Co1 Ir1 Mg1 Zr1 (F-43m, No. 216) by r2SCAN => total spin moment 0.00 μB per formula unit
Gd2 Ir3 Ni1 Si4 (P-4m2, No. 115) by r2SCAN => net moment per formula unit 0.00 μB